- Al4SbPAs2 (Pm): PET-OMat-S (machine-learned potential) cell volume 194.7 Å³, number of formula units Z 1, volume per atom 24.34 Å³
- Sn6N6TeS2 (P-31m): PET-MAD-S 1.6 (machine-learned potential) cell volume 237.2 Å³, number of formula units Z 1
- GeTaCSn (Pmm2): AM05 cell volume 77.09 Å³, number of atoms in the cell 4, volume per atom 19.27 Å³
- BaCuInS3 (Cmcm): r2SCAN+rVV10 cell volume (24 atoms) 523.7 Å³, volume per atom 21.82 Å³
- 4H-Ge (P63/mmc): DFT-LDA cell volume (8 atoms) 178.3 Å³, volume per atom 22.29 Å³
- RuFe2Ni (P4/mmm): DFT (PBEsol) cell volume 46.20 Å³, number of formula units Z 1
- Cu2ZrTe3 (C2/m): DFT (PBEsol) cell volume (Z = 4) 577.0 Å³
- Na2LiAu3C6 (R32): PET-OMAD-S (machine-learned potential) cell volume (hexagonal axes) 696.1 Å³, number of formula units Z 3
- TaNi2P2 (P-3m1): WC cell volume 66.57 Å³, number of formula units Z 1
- LiRuO3 (R-3): r2SCAN meta-GGA cell volume (hexagonal axes) 316.8 Å³, number of atoms in the cell 30
- InGaN2 (R3m): DFT (PBEsol) cell volume (hexagonal axes) 161.1 Å³, number of formula units Z 3
- Zr2S (P-3m1): r2SCAN meta-GGA cell volume (3 atoms) 60.98 Å³, volume per atom 20.33 Å³
- Zn2SeTe (Pmmn): DFT (PBEsol) cell volume 163.9 Å³, number of formula units Z 2
- ScGa2Al2N5 (R3m): TM cell volume (hexagonal axes) 348.5 Å³, number of atoms in the cell 30
- MnPd3Cu4 (P4/mmm): r2SCAN meta-GGA cell volume (Z = 1) 105.9 Å³, volume per atom 13.24 Å³
- Rh14Cu6Sn9 (C2/m): r2SCAN meta-GGA cell volume 893.2 Å³, number of atoms in the cell 58
- andalusite (Al2SiO5): SevenNet-0 (machine-learned potential) cell volume 353.0 Å³, number of formula units Z 4, volume per atom 11.03 Å³
- BaCu4N2 (P-1): r2SCAN meta-GGA cell volume (Z = 3) 311.4 Å³
- Cd2SO (P4/mmm): SevenNet-0 (machine-learned potential) cell volume 68.58 Å³, number of atoms in the cell 4
- ZrSSe (P21/m): HSE06+D3 cell volume 148.4 Å³, number of formula units Z 2, volume per atom 24.73 Å³
- Fe2Hg3Sn2 (Pnma): DFT (PBE) cell volume (28 atoms) 640.1 Å³
- rhombohedral bismuth ferrite (R3c): vdW-DF3-opt2 cell volume (hexagonal axes) 369.6 Å³, number of formula units Z 6
- LaSc2Ga3 (P4/mmm): SG4 cell volume (Z = 1) 122.7 Å³
- lanthanum copper oxyselenide (P4/nmm): r2SCAN meta-GGA cell volume 145.1 Å³, number of formula units Z 2